DFT results

La2Zn2SbAsO2 (P4mm) was studied in r2SCAN shifted to the HSE06 gap, where its calculated E_onset − Eg equals 1.34 eV, its direct absorption onset at α = 10 μm⁻¹ equals 2.66 eV, its direct absorption coefficient at 589 nm equals 0.33 per μm and its ideal PCE at 0.5 μm absorber thickness (direct transitions only) equals 10.6 %.

Sr2W3O10 (C2/m) was studied in r2SCAN+U shifted to the HSE06 gap, where its calculated E_onset − Eg equals 0.20 eV, its direct absorption onset at α = 10 μm⁻¹ equals 2.87 eV, its direct absorption coefficient at 589 nm equals 3.8 per μm and its ideal PCE at 0.5 μm absorber thickness (direct transitions only) equals 20.9 %.

ScH2I3 (P63/mmc) was studied in r2SCAN+rVV10 shifted to the HSE06 gap, where its calculated E_onset − Eg equals 0.53 eV, its direct absorption onset at α = 10 μm⁻¹ equals 2.71 eV, its direct absorption coefficient at 589 nm equals 0.00 per μm and its ideal PCE at 0.5 μm absorber thickness (direct transitions only) equals 8.9 %.

trigonal Sc2CBr2 (P-3m1, #164) was studied in r2SCAN+rVV10 shifted to the HSE06 gap, where its calculated E_onset − Eg equals 0.53 eV, its direct absorption onset at α = 10 μm⁻¹ equals 2.04 eV, its direct absorption coefficient at 589 nm equals 20 per μm and its ideal PCE at 0.5 μm absorber thickness (direct transitions only) equals 15.4 %.

tetragonal Cu4GeP8 (I41/a, #88) was studied in r2SCAN shifted to the HSE06 gap, where its calculated E_onset − Eg equals 0.29 eV, its direct absorption onset at α = 10 μm⁻¹ equals 2.41 eV, its direct absorption coefficient at 589 nm equals 0.00 per μm and its ideal PCE at 0.5 μm absorber thickness (direct transitions only) equals 16.5 %.

trigonal LiTlMoBr6 (P-3, #147) was studied in r2SCAN+U+rVV10 shifted to the HSE06 gap, where its calculated E_onset − Eg equals 0.05 eV, its direct absorption onset at α = 10 μm⁻¹ equals 0.96 eV, its direct absorption coefficient at 589 nm equals 7.5 per μm and its ideal PCE at 0.5 μm absorber thickness (direct transitions only) equals 28.4 %.

Within r2SCAN shifted to the HSE06 gap, monoclinic SrBiCuOSe2 (P21/m, #11) is found to have a calculated E_onset − Eg of 0.10 eV, a direct absorption onset at α = 10 μm⁻¹ of 2.21 eV, a direct absorption coefficient at 589 nm of 8.3 per μm and an ideal PCE at 0.5 μm absorber thickness (direct transitions only) of 21.4 %.

Within r2SCAN+U+rVV10 shifted to the HSE06 gap, monoclinic V2AtCl5 (Pm, #6) is found to have a calculated E_onset − Eg of 0.03 eV, a direct absorption onset at α = 10 μm⁻¹ of 2.22 eV and an ideal PCE at 0.5 μm absorber thickness (direct transitions only) of 19.8 %.

rhombohedral Cu3NbTe3S (R3m, #160) was studied in r2SCAN+rVV10 shifted to the HSE06 gap, where its calculated E_onset − Eg equals 0.81 eV, its direct absorption onset at α = 10 μm⁻¹ equals 2.49 eV, its direct absorption coefficient at 589 nm equals 0.00 per μm and its ideal PCE at 0.5 μm absorber thickness (direct transitions only) equals 10.5 %.

CsCeReN4 (P21/m) was studied in r2SCAN shifted to the HSE06 gap, where its calculated E_onset − Eg equals 0.07 eV, its direct absorption onset at α = 10 μm⁻¹ equals 2.57 eV, its direct absorption coefficient at 589 nm equals 0.00 per μm and its ideal PCE at 0.5 μm absorber thickness (direct transitions only) equals 12.8 %.

trigonal BaFeTeO6 (P312, #149) was studied in r2SCAN+U shifted to the HSE06 gap, where its calculated E_onset − Eg equals 0.10 eV, its direct absorption onset at α = 10 μm⁻¹ equals 1.78 eV and its ideal PCE at 0.5 μm absorber thickness (direct transitions only) equals 23.4 %.

Within r2SCAN shifted to the HSE06 gap, rhombohedral NaMn2Cr3S8 (R3m, #160) is found to have a calculated E_onset − Eg of 0.80 eV, a direct absorption onset at α = 10 μm⁻¹ of 1.91 eV, a direct absorption coefficient at 589 nm of 16 per μm and an ideal PCE at 0.5 μm absorber thickness (direct transitions only) of 7.1 %.

Within r2SCAN+rVV10 shifted to the HSE06 gap, trigonal RbKNbCl6 (P-31c, #163) is found to have a calculated E_onset − Eg of 0.09 eV, a direct absorption onset at α = 10 μm⁻¹ of 4.65 eV, a direct absorption coefficient at 589 nm of 0.00 per μm and an ideal PCE at 0.5 μm absorber thickness (direct transitions only) of 8.1 %.

Within r2SCAN shifted to the HSE06 gap, orthorhombic Ba2Cu2O5 (Pna21, #33) is found to have a calculated E_onset − Eg of 0.15 eV, a direct absorption onset at α = 10 μm⁻¹ of 2.79 eV, a direct absorption coefficient at 589 nm of 0.00 per μm and an ideal PCE at 0.5 μm absorber thickness (direct transitions only) of 8.1 %.

Within r2SCAN shifted to the HSE06 gap, tetragonal Sr2NiN2 (I4/mmm, #139) is found to have a calculated E_onset − Eg of 0.26 eV, a direct absorption onset at α = 10 μm⁻¹ of 3.10 eV, a direct absorption coefficient at 589 nm of 0.00 per μm and an ideal PCE at 0.5 μm absorber thickness (direct transitions only) of 6.3 %.

trigonal RbTlMn2Br8 (P-3, #147) was studied in r2SCAN+U+rVV10 shifted to the HSE06 gap, where its calculated E_onset − Eg equals 0.17 eV, its direct absorption onset at α = 10 μm⁻¹ equals 2.20 eV, its direct absorption coefficient at 589 nm equals 8.0 per μm and its ideal PCE at 0.5 μm absorber thickness (direct transitions only) equals 23.9 %.

Within r2SCAN+U shifted to the HSE06 gap, monoclinic Bi3WO7 (C2, #5) is found to have a calculated E_onset − Eg of 0.14 eV, a direct absorption onset at α = 10 μm⁻¹ of 2.24 eV, a direct absorption coefficient at 589 nm of 7.2 per μm and an ideal PCE at 0.5 μm absorber thickness (direct transitions only) of 25.1 %.

Within r2SCAN shifted to the HSE06 gap, tetragonal BaMg2P2 (I4/mmm, #139) is found to have a calculated E_onset − Eg of 0.82 eV, a direct absorption onset at α = 10 μm⁻¹ of 2.81 eV, a direct absorption coefficient at 589 nm of 0.57 per μm and an ideal PCE at 0.5 μm absorber thickness (direct transitions only) of 11.2 %.

Within r2SCAN+rVV10 shifted to the HSE06 gap, Ag5Br4F (R3m) is found to have a calculated E_onset − Eg of 0.03 eV, a direct absorption onset at α = 10 μm⁻¹ of 3.97 eV, a direct absorption coefficient at 589 nm of 6.0 per μm and an ideal PCE at 0.5 μm absorber thickness (direct transitions only) of 30.4 %.

hexagonal ScZn3P3 (P63/mmc, #194) was studied in r2SCAN shifted to the HSE06 gap, where its calculated E_onset − Eg equals 0.70 eV, its direct absorption onset at α = 10 μm⁻¹ equals 2.13 eV, its direct absorption coefficient at 589 nm equals 9.0 per μm and its ideal PCE at 0.5 μm absorber thickness (direct transitions only) equals 13.0 %.

monoclinic LiMnAlH6 (P21/c, #14) was studied in r2SCAN shifted to the HSE06 gap, where its calculated E_onset − Eg equals 0.03 eV, its direct absorption onset at α = 10 μm⁻¹ equals 2.76 eV, its direct absorption coefficient at 589 nm equals 0.00 per μm and its ideal PCE at 0.5 μm absorber thickness (direct transitions only) equals 8.3 %.

Within r2SCAN+U shifted to the HSE06 gap, triclinic Tl2SrUBr8 (P-1, #2) is found to have a calculated E_onset − Eg of 0.06 eV, a direct absorption onset at α = 10 μm⁻¹ of 4.94 eV, a direct absorption coefficient at 589 nm of 0.00 per μm and an ideal PCE at 0.5 μm absorber thickness (direct transitions only) of 5.3 %.

monoclinic Ag3Cd2RuO6 (C2/m, #12) was studied in r2SCAN shifted to the HSE06 gap, where its calculated E_onset − Eg equals 0.06 eV, its direct absorption onset at α = 10 μm⁻¹ equals 2.05 eV, its direct absorption coefficient at 589 nm equals 14 per μm and its ideal PCE at 0.5 μm absorber thickness (direct transitions only) equals 27.6 %.

Within r2SCAN shifted to the HSE06 gap, Ca3Hf2ZrN6 (C2/m) is found to have a calculated E_onset − Eg of 0.83 eV, a direct absorption onset at α = 10 μm⁻¹ of 2.38 eV, a direct absorption coefficient at 589 nm of 0.00 per μm and an ideal PCE at 0.5 μm absorber thickness (direct transitions only) of 9.7 %.

IrBiAs (P21/c) was studied in r2SCAN shifted to the HSE06 gap, where its calculated E_onset − Eg equals 0.25 eV, its direct absorption onset at α = 10 μm⁻¹ equals 0.98 eV, its direct absorption coefficient at 589 nm equals 42 per μm and its ideal PCE at 0.5 μm absorber thickness (direct transitions only) equals 7.9 %.

Within r2SCAN shifted to the HSE06 gap, tetragonal Ba2PuHfN4 (P4mm, #99) is found to have a calculated E_onset − Eg of 0.20 eV, a direct absorption onset at α = 10 μm⁻¹ of 1.77 eV and an ideal PCE at 0.5 μm absorber thickness (direct transitions only) of 26.2 %.

triclinic C14H18N4O4S2 (P-1, #2) was studied in r2SCAN+rVV10 shifted to the HSE06 gap, where its calculated E_onset − Eg equals 0.07 eV, its direct absorption onset at α = 10 μm⁻¹ equals 3.28 eV, its direct absorption coefficient at 589 nm equals 0.00 per μm and its ideal PCE at 0.5 μm absorber thickness (direct transitions only) equals 2.1 %.

triclinic Li3Y2MnS6 (P-1, #2) was studied in r2SCAN shifted to the HSE06 gap, where its calculated E_onset − Eg equals 0.21 eV, its direct absorption onset at α = 10 μm⁻¹ equals 2.59 eV, its direct absorption coefficient at 589 nm equals 6.2 per μm and its ideal PCE at 0.5 μm absorber thickness (direct transitions only) equals 25.9 %.

Within r2SCAN+rVV10 shifted to the HSE06 gap, Ba2InTaS6 (P21/c) is found to have a calculated E_onset − Eg of 0.24 eV, a direct absorption onset at α = 10 μm⁻¹ of 2.32 eV, a direct absorption coefficient at 589 nm of 4.0 per μm and an ideal PCE at 0.5 μm absorber thickness (direct transitions only) of 21.2 %.

orthorhombic Fr2NiPo2 (Immm, #71) was studied in r2SCAN+rVV10 shifted to the HSE06 gap, where its calculated E_onset − Eg equals 0.49 eV, its direct absorption onset at α = 10 μm⁻¹ equals 2.12 eV, its direct absorption coefficient at 589 nm equals 6.2 per μm and its ideal PCE at 0.5 μm absorber thickness (direct transitions only) equals 19.8 %.

rhombohedral Na2BaSr2Sn2 (R-3m, #166) was studied in r2SCAN shifted to the HSE06 gap, where its calculated E_onset − Eg equals 0.41 eV, its direct absorption onset at α = 10 μm⁻¹ equals 1.16 eV, its direct absorption coefficient at 589 nm equals 41 per μm and its ideal PCE at 0.5 μm absorber thickness (direct transitions only) equals 15.2 %.

Within r2SCAN shifted to the HSE06 gap, monoclinic Sr2CePuN4 (P2/m, #10) is found to have a calculated E_onset − Eg of 0.05 eV, a direct absorption onset at α = 10 μm⁻¹ of 1.78 eV, a direct absorption coefficient at 589 nm of 22 per μm and an ideal PCE at 0.5 μm absorber thickness (direct transitions only) of 31.6 %.